First-principles data

DFT (r2SCAN) gives Ca3Pd2Sn4 (C2/m, No. 12) an Im ε_inter at ħω = 0.5 eV of 52, an Im ε_inter at ħω = 0.75 eV of 31, an Im ε_inter at ħω = 1 eV of 31, an Im ε_inter at ħω = 1.25 eV of 25, an Im ε_inter at ħω = 1.5 eV of 18 and an Im ε_inter at ħω = 2 eV of 13.